Simulation summary

Calculations on Mn3Fe5 (R-3m) with MEAM (force field) (remark: not the ground state) yield a cell volume (hexagonal axes, Z = 3) of 288.8 Å³.
With DFT-r2SCAN, we obtain for As2Ni4Sc (P4_2/mnm, #136) a unit cell volume (14 atoms) of 184.2 Å³.
With PET-MAD-S 1.6 (machine-learned potential), we obtain for B3In2P4Sb (Cm, #8) a cell volume V of 351.3 Å³, a number of formula units Z of 2 and a volume per atom of 17.57 Å³.
With DFT-PBE, we obtain for TiS (Pm-3m) a cell volume (2 atoms) of 28.46 Å³.
With DFT-r2SCAN, we obtain for B2Ca5Li2N6 (C2, #5) a unit cell volume of 404.7 Å³ and a number of formula units Z of 2.
With DFT-PBE, we obtain for Na2P2Pt (Cmcm, #63) a volume of the unit cell of 407.4 Å³ and a number of atoms in the cell of 20.
With DFT-PBE, we obtain for Ag10Al3Cr2 (Immm, #71) a conventional cell volume of 510.3 Å³ and a number of atoms in the cell of 30.
Calculations on AgCoO4 (Amm2, #38) with SevenNet-0 (machine-learned potential) (remark: doubtful: it relaxed to a cell whose proportions differ from the given one's by over 8%) yield a conventional cell volume of 136.7 Å³, a number of formula units Z of 2 and a volume per atom of 11.39 Å³.
Calculations on Pb2Zn2SeSTe2 (Pm) with PET-MAD-S 1.6 (machine-learned potential) yield a cell volume of 231.5 Å³ and a number of formula units Z of 1.
Calculations on CGa2S (R3m, #160) with PET-MAD-S 1.6 (machine-learned potential) yield a unit cell volume (hexagonal axes, 12 atoms) of 191.9 Å³.
Calculations on LiMgNaSe4Zr (P2/m, #10) with DFT-PBEsol yield a unit cell volume of 171.2 Å³ and a number of atoms in the cell of 8.
With DFT-r2SCAN, we obtain for Au7PPd2 (Cmcm, #63) a unit cell volume (Z = 4) of 675.2 Å³.
With DFT-HSE06, we obtain for F7InTh (Pmmm, #47) a unit-cell volume (Z = 1) of 154.4 Å³.
Calculations on löllingite-type As2Ru with PBE+SOC yield a unit cell volume (6 atoms) of 103.0 Å³.
Calculations on SrPt5 (P6/mmm) with BEEF-vdW yield a cell volume V of 117.0 Å³ and a number of atoms in the cell of 6.
Calculations on Ca6PbSr (P4/mmm, #123) with DFT (LDA) yield a conventional cell volume (8 atoms) of 277.3 Å³.